First-principles data

Formula; Space group; System; Method; avg. dopant–NN distance (2 neighbors) [Å]
CsYSnCl6; P312, no. 149; Se_Cl center, 5.56% Se; r²SCAN; 2.680